Computed values

Pd2InO4 (I41/a) by r²SCAN => plasma energy 3.10 eV, root-mean-square Fermi velocity 5.05 ×10⁵ m/s, ρ0 × λ 27.4 ×10⁻¹⁶ Ω m², smallest intraband plasma frequency 0.43 eV, largest intraband plasma frequency 3.79 eV, electrical resistivity times electron mean free path (ρ·λ) for transport along the best axis 18.6 ×10⁻¹⁶ Ω m²
MgPd6Sb2 (magnesium palladium antimonide) (C2/m) by r²SCAN => plasma energy 5.00 eV, root-mean-square Fermi velocity 6.40 ×10⁵ m/s, ρ0 × λ 13.1 ×10⁻¹⁶ Ω m², smallest intraband plasma frequency 4.28 eV, largest intraband plasma frequency 5.86 eV, electrical resistivity times electron mean free path (ρ·λ) for transport along the best axis 9.75 ×10⁻¹⁶ Ω m²
LaRhIr2B2 (lanthanum rhodium iridium boride) (Cmmm) by r²SCAN => plasma energy 4.35 eV, root-mean-square Fermi velocity 5.30 ×10⁵ m/s, ρ0 × λ 14.4 ×10⁻¹⁶ Ω m², smallest intraband plasma frequency 3.30 eV, largest intraband plasma frequency 5.91 eV, electrical resistivity times electron mean free path (ρ·λ) for transport along the best axis 7.87 ×10⁻¹⁶ Ω m²
Sr2Au2Bi3 intermetallic (C2/m) by r2SCAN+rVV10 => plasma energy 3.49 eV, root-mean-square Fermi velocity 6.76 ×10⁵ m/s, ρ0 × λ 28.8 ×10⁻¹⁶ Ω m², smallest intraband plasma frequency 2.41 eV, largest intraband plasma frequency 4.39 eV, electrical resistivity times electron mean free path (ρ·λ) for transport along the best axis 19.8 ×10⁻¹⁶ Ω m²
MnIr2Ga8 intermetallic (C2/m) by r²SCAN => plasma energy 2.48 eV, root-mean-square Fermi velocity 4.21 ×10⁵ m/s, ρ0 × λ 36.2 ×10⁻¹⁶ Ω m², smallest intraband plasma frequency 1.90 eV, largest intraband plasma frequency 3.01 eV, electrical resistivity times electron mean free path (ρ·λ) for transport along the best axis 24.5 ×10⁻¹⁶ Ω m²
Cu5Zn6 intermetallic (Immm) by r²SCAN => plasma energy 7.88 eV, root-mean-square Fermi velocity 10.5 ×10⁵ m/s, ρ0 × λ 8.70 ×10⁻¹⁶ Ω m², smallest intraband plasma frequency 7.39 eV, largest intraband plasma frequency 8.41 eV, electrical resistivity times electron mean free path (ρ·λ) for transport along the best axis 7.97 ×10⁻¹⁶ Ω m²
ScRhIr6 intermetallic (Fm-3m) by r²SCAN => plasma energy 6.91 eV, root-mean-square Fermi velocity 6.31 ×10⁵ m/s, ρ0 × λ 7.17 ×10⁻¹⁶ Ω m²
Mg5PdAu4 intermetallic (P4/mmm) by r²SCAN => plasma energy 7.83 eV, root-mean-square Fermi velocity 12.1 ×10⁵ m/s, ρ0 × λ 10.1 ×10⁻¹⁶ Ω m², smallest intraband plasma frequency 7.39 eV, largest intraband plasma frequency 8.04 eV, electrical resistivity times electron mean free path (ρ·λ) for transport along the best axis 9.41 ×10⁻¹⁶ Ω m²
W6Fe6C (tungsten iron carbide) (Fd-3m) by r²SCAN => plasma energy 2.21 eV, root-mean-square Fermi velocity 2.03 ×10⁵ m/s, ρ0 × λ 22.7 ×10⁻¹⁶ Ω m², spin polarization of the current 6 %
lacunar spinel GaV4Se8 (F-43m) by r²SCAN => plasma energy 0.25 eV, root-mean-square Fermi velocity 1.19 ×10⁵ m/s, ρ0 × λ 971 ×10⁻¹⁶ Ω m², spin polarization of the current -100 %
La3Co intermetallic (Pnma) by r²SCAN => plasma energy 2.00 eV, root-mean-square Fermi velocity 2.21 ×10⁵ m/s, ρ0 × λ 28.7 ×10⁻¹⁶ Ω m², smallest intraband plasma frequency 1.62 eV, largest intraband plasma frequency 2.17 eV, electrical resistivity times electron mean free path (ρ·λ) for transport along the best axis 25.1 ×10⁻¹⁶ Ω m²
Hf3NiIr2Ga2Al (Amm2) by r²SCAN => plasma energy 1.80 eV, root-mean-square Fermi velocity 3.28 ×10⁵ m/s, ρ0 × λ 55.8 ×10⁻¹⁶ Ω m², smallest intraband plasma frequency 0.96 eV, largest intraband plasma frequency 2.80 eV, electrical resistivity times electron mean free path (ρ·λ) for transport along the best axis 25.8 ×10⁻¹⁶ Ω m²
Ga13Sn3 intermetallic (Amm2) by r²SCAN => plasma energy 6.80 eV, root-mean-square Fermi velocity 9.69 ×10⁵ m/s, ρ0 × λ 11.3 ×10⁻¹⁶ Ω m², smallest intraband plasma frequency 6.50 eV, largest intraband plasma frequency 6.98 eV, electrical resistivity times electron mean free path (ρ·λ) for transport along the best axis 10.7 ×10⁻¹⁶ Ω m²
Nb3Ru2Au (P4/mmm) by r²SCAN => plasma energy 4.95 eV, root-mean-square Fermi velocity 4.46 ×10⁵ m/s, ρ0 × λ 9.84 ×10⁻¹⁶ Ω m², smallest intraband plasma frequency 2.87 eV, largest intraband plasma frequency 5.71 eV, electrical resistivity times electron mean free path (ρ·λ) for transport along the best axis 7.40 ×10⁻¹⁶ Ω m²
Y2Pd3GaSn4 (P-4m2) by r²SCAN => plasma energy 3.82 eV, root-mean-square Fermi velocity 7.03 ×10⁵ m/s, ρ0 × λ 25.1 ×10⁻¹⁶ Ω m², smallest intraband plasma frequency 2.26 eV, largest intraband plasma frequency 4.40 eV, electrical resistivity times electron mean free path (ρ·λ) for transport along the best axis 19.6 ×10⁻¹⁶ Ω m²
NiIr5Ga4 intermetallic (P4/mmm) by r²SCAN => plasma energy 4.03 eV, root-mean-square Fermi velocity 4.96 ×10⁵ m/s, ρ0 × λ 18.9 ×10⁻¹⁶ Ω m², smallest intraband plasma frequency 3.07 eV, largest intraband plasma frequency 4.43 eV, electrical resistivity times electron mean free path (ρ·λ) for transport along the best axis 15.0 ×10⁻¹⁶ Ω m²